DFT results

Hf2TiO6 [Pbcn] by r2SCAN meta-GGA -> mass density 8.04 g/cm³, decomposition energy (negative if stable) 37 meV atom⁻¹
B4TbV(010) [No. 55], outermost layer 2 B, subsurface Tb by r2SCAN meta-GGA -> mean tensile surface stress (τ_11 + τ_22)/2 -0.4 N/m
amorphous Sb56Te44 by r²SCAN+rVV10 (remark: a learned potential made the glass) -> harmonic specific heat at 100 K 0.170 J/(g K), harmonic specific heat at 150 K 0.185 J/(g K), harmonic specific heat at 200 K 0.192 J/(g K), harmonic specific heat at 250 K 0.195 J/(g K), harmonic specific heat at room temperature 0.197 J/(g K), harmonic specific heat at 400 K 0.198 J/(g K)
Au3Ga6Y2 [No. 189] by r2SCAN meta-GGA -> Re(ε) at 633 nm 4.4, absorptive part ε_2 of the complex permittivity for 633 nm light 22
C7H4N2O2Se [No. 4] by r²SCAN+rVV10 -> modulus of rigidity 6.7 GPa, tensile modulus 17.5 GPa, Poisson's ratio ν 0.30, mass density 2.04 g/cm³, bulk modulus of elasticity 13.9 GPa, universal anisotropy index (5G_V/G_R + K_V/K_R − 6) 2.2
Ge2Sb2Te5(0001)/MgAs4(100) interface by r²SCAN+rVV10 -> W_sep 0.257 J/m^2, smallest cross-interface atomic separation 2.80 Å, interfacial dipole -0.164 eV
tetragonal CuO2Sr by mBEEF -> atomic volume 13.5 Å³ per atom
ordered Na2AuAs0.5P0.5 [No. 38] by r2SCAN meta-GGA -> E_hull 0.0 meV atom⁻¹, cohesive energy E_c 2.76 eV per atom, mass density 5.62 g/cm³, ΔE_f with SOC -0.582 eV per atom
Br8Cd2CsMn [No. 2] by r²SCAN+U+rVV10 shifted to the HSE06 gap -> n(589 nm) at 43° from c 1.17, refractive index at 589 nm for light polarized at 20° to b 1.87, refractive index at 589 nm in a direction 32° from the a axis 1.98
ScCoSi2 [Cmcm] by r2SCAN meta-GGA -> N_3d(E_F) of Sc in states/(eV·Sc atom) 0.38, N_3d(E_F) of Co in states/(eV·Co atom) 0.26, N_3p(E_F) of Si in states/(eV·Si atom) 0.093
CaPZr(100) [No. 129], 10.3 Å film by DFT (PBEsol) -> DOS near E_F (about ±0.2 eV) 0.650 states/eV per atom
HgPd12Th3(001) [No. 123] by r2SCAN meta-GGA -> adsorption energy E_ads of H at the r2SCAN level -0.369 eV, CO adsorption energy (r2SCAN) -1.24 eV, r²SCAN adsorption energy difference ΔE_H − ΔE_CO 0.87 eV
Sr2NiPd4Sb3 [P-4m2] by r2SCAN meta-GGA -> V_zz at the Ni nucleus 8.67 ×10²¹ V/m², EFG asymmetry parameter η at the Ni site 0.22, size of the Ni NMR quadrupolar coupling C_Q 34.0 MHz, max. NQR freq. (Ni) 17.1 MHz
B4MnMo2 [No. 71] by r2SCAN meta-GGA -> calculated E_g 0.00 eV
PtSeS/HfSeS heterobilayer by HSE06 with r²SCAN's spin-orbit shift -> calculated band gap E_g of HfSeS 1.411 eV, calculated band gap E_g of PtSeS 2.111 eV
monoclinic F6Na3V, Na–V exchange defect, charge: 0 by r²SCAN+U -> ΔE for site exchange of a nearby atom pair 1.84 eV
dimorphite (As4S3) by r2SCAN meta-GGA -> calculated E_g 2.52 eV
huntite-type B4O12Sc3Y by r2SCAN meta-GGA -> static k value 12.4
FeNa2Se2 [No. 72] by r²SCAN shifted to the HSE06 gap -> real part of the refractive index for E ∥ a at 589 nm 2.39, index of refraction along b at a wavelength of 589 nm 2.32, refractive index at 589 nm for light polarized along c 3.65
AuBr4Cl2CuRb2 [No. 139], Te_Br, 1 in 12 by DFT (PBEsol) -> ΔE_sub 1.96 eV
Au2Pd9Pt [No. 123] by r2SCAN meta-GGA -> d_NN(Pd–Pd) 2.76 Å, shortest Pd–Pt distance 2.76 Å, shortest Pd–Au distance 2.79 Å
CrNbSi(11-21) [No. 189], outermost layer 2 Si, subsurface 2 Nb and, on the other side, outermost layer CrSi, subsurface Nb by r2SCAN meta-GGA -> average surface energy 2.19 J/m^2, directionally averaged mean tensile surface stress f 1.5 N/m
BiS3Sc [No. 11] by r2SCAN meta-GGA -> CBM effective mass 1.05 m_0
HfB12(111)/FeNi3(111) interface by r²SCAN+rVV10 -> W_sep 5.40 J/m^2, smallest cross-interface atomic separation 2.07 Å, V_CPD 0.27 eV
amorphous Ti48Al40Hf12 oxide by r²SCAN+rVV10 (remark: a learned potential made the glass) -> ρ 4.41 g/cm³
Ni3P2 [No. 12] by r2SCAN meta-GGA -> bulk modulus B 180 GPa
Ag1.8Cu0.2ZnSnS4 [No. 121], random substitutional alloy by HSE06 hybrid DFT -> calculated E_g 1.27 eV
CaZnO2 [Pmc21] by an optimally tuned hybrid (PBE-based) -> tuned short-range exact-exchange mixing parameter 26.3 %, Wannier function spread (tuning orbital) 1.06 Å²
BiLa2 [No. 139] by HSE06 hybrid DFT -> lowest optical phonon frequency at Γ (imaginary shown as negative) 50.52 cm-1
MoFeGe [F-43m], at 300 K by r2SCAN meta-GGA -> phonon frequency below which 50% of the heat is carried 122 cm-1, phonon frequency below which 90% of the heat is carried 219 cm-1
La2Ni3ZnGa4 [P-4m2] by r2SCAN meta-GGA -> N_5d(E_F) of La in states/(eV·La atom) 0.95, N_4f(E_F) of La in states/(eV·La atom) 0.097, N_3d(E_F) of Ni in states/(eV·Ni atom) 0.69, N_3d(E_F) of Zn in states/(eV·Zn atom) 0.020, N_4s(E_F) of Ga in states/(eV·Ga atom) 0.049, N_4p(E_F) of Ga in states/(eV·Ga atom) 0.69
SrGeSSe [P4/mmm] by PET-OMat-S (machine-learned potential) -> enthalpy of formation -1.03 eV per atom